DFT results

rhombohedral Y2PaPO4 (No. 166) | DFT (r2SCAN) | unit cell volume (hexagonal axes, Z = 3) 370.6 Å³ | volume per atom 15.44 Å³
tetragonal ordered In0.5Ga0.5N (No. 115) | DFT (r2SCAN) | volume of the unit cell (4 atoms) 53.68 Å³ | volume per atom 13.42 Å³
tetragonal Ta3Fe2 (No. 139) | DFT (r2SCAN) | conventional cell volume 154.8 Å³ | number of formula units Z 2 | volume per atom 15.48 Å³
monoclinic Ag2V9O19 (No. 12) | PBE+U | cell volume V 719.4 Å³ | number of formula units Z 2